{"compound": "In2Au2SrBa", "space_group": "P-3m1", "method": "r²SCAN", "nearest-neighbour Au–In distance [angstrom]": 2.82, "nearest-neighbour Sr–Au distance [angstrom]": 3.39, "nearest-neighbour Ba–In distance [angstrom]": 3.65}
{"compound": "Ba2EuPaO6", "space_group": "P21/c", "method": "r²SCAN", "modulus of the Eu atomic spin moment with SO coupling [Bohr magnetons]": 5.93, "net μ_spin (SOC) [μB per formula unit]": 5.98}
{"compound": "CrMg2CaN4", "space_group": "Pmn21", "method": "r²SCAN", "energy spacing of the two uppermost valence bands [eV]": 0.00}
{"compound": "As2S3", "space_group": "R3c", "system": "temperature: 600, bands: hse06, doping: 21", "method": "r2SCAN's bands fitted to HSE06's (with spin-orbit coupling)", "signed HSE06+SOC energy gap of the underlying bands (negative = overlap) [eV]": 2.17}
{"compound": "B8AsP", "space_group": "R3m", "method": "r2SCAN+rVV10", "volume per atom [Å3/atom]": 9.7}
{"compound": "Ga4CdSb4S", "space_group": "R3m", "method": "r2SCAN+rVV10", "bulk modulus [GPa]": 56}
{"compound": "NiKCl3", "space_group": "P63cm", "method": "r2SCAN+U", "mean Bader charge on potassium atoms [e]": 0.89, "mean Bader charge on nickel atoms [e]": 1.16, "mean Bader charge on chlorine atoms [e]": -0.69}
{"compound": "Ba2ScHO3", "space_group": "I4mm", "system": "at 300 K", "method": "r²SCAN", "phonon frequency below which 50% of the heat is carried for a grain size of 100 nm [cm-1]": 67, "phonon frequency below which 90% of the heat is carried for a grain size of 100 nm [cm-1]": 340}
{"compound": "AuOF", "space_group": "R-3", "system": "hole transport", "method": "HSE06+SOC", "remark": "The holes are so heavy that they may hop rather than move in bands, which the calculation assumes", "thermopower S with 1e+18 carriers/cm³ at 300 K [uV/K]": 728, "thermopower S with 1e+19 carriers/cm³ at 300 K [uV/K]": 530, "thermopower S with 1e+20 carriers/cm³ at 300 K [uV/K]": 332, "thermopower S with 1e+21 carriers/cm³ at 300 K [uV/K]": 141}
{"compound": "NiCs2GeBr6", "space_group": "Fm-3m", "method": "r2SCAN+U+rVV10", "magnetic moment [Bohr magnetons per atom]": 0.00}
{"compound": "CsMoO8P2", "space_group": "P21/c", "method": "r2SCAN+U", "valence-band separation E_v1 − E_v2 within the VBM spin channel [eV]": 0.00}
{"compound": "WNb3Zr2", "space_group": "R-3m", "method": "r²SCAN", "stiffness coefficient c11 [GPa]": 204, "stiffness coefficient c12 [GPa]": 125, "stiffness coefficient c13 [GPa]": 142, "stiffness coefficient c33 [GPa]": 225, "stiffness coefficient c44 [GPa]": 43.0, "stiffness coefficient c14 [GPa]": 5.8}